First-principles data

Q: What does SevenNet-0 (machine-learned potential) give for monoclinic cesium silver bismuth chloride (CsAgBiCl6) in C2?
A: The unit-cell volume (18 atoms) is 689.4 Å³.

Task: estimate the r2SCAN+U result for trigonal bismuth nickel oxide (Bi2NiO6) in P321.
Answer: unit-cell volume 331.3 Å³ and number of formula units Z 3

Q: What does DFT-PBEsol give for rhombohedral In5AlN4P2 in R3?
A: The unit-cell volume (hexagonal axes) is 627.6 Å³, the number of formula units Z is 3 and the volume per atom is 17.43 Å³.

Q: What does DFT-r2SCAN give for Co4AlIn2Ge in Pmmm?
A: The unit-cell volume (Z = 1) is 107.4 Å³.

Q: What does PET-OMAD-S (machine-learned potential) give for stannite-type Cu2ZnSiTe4?
A: The unit-cell volume (Z = 2) is 418.7 Å³ and the volume per atom is 26.17 Å³.

Q: What does DFT-r2SCAN give for LaGa3O3 in P-1?
A: The unit-cell volume is 1071 Å³, the number of atoms in the cell is 77 and the volume per atom is 13.91 Å³.

Q: What does DFT-PBEsol give for monoclinic francium silver chloride (Fr2Ag3Cl5) in C2/m?
A: The unit-cell volume (20 atoms) is 570.7 Å³.

Task: estimate the DFT-HSE06 result for tetragonal VRhZn intermetallic in P4/nmm.
Answer: unit-cell volume (Z = 2) 80.66 Å³ and volume per atom 13.44 Å³

Task: estimate the DFT-r2SCAN result for cubic iron boride (Fe11B3) in Fm-3m.
Answer: unit-cell volume 1197 Å³ and number of formula units Z 8

Q: What does GFN1-xTB (tight binding) give for orthorhombic In3PAs2 in Imm2?
A: The unit-cell volume is 330.1 Å³, the number of formula units Z is 2 and the volume per atom is 27.51 Å³.

Q: What does DFT-r2SCAN give for GaAl3As4 in Pmm2?
A: The unit-cell volume (8 atoms) is 177.7 Å³.

Q: What does DFT-r2SCAN give for monoclinic RuSbS in P2_1?
A: The unit-cell volume (Z = 4) is 222.6 Å³.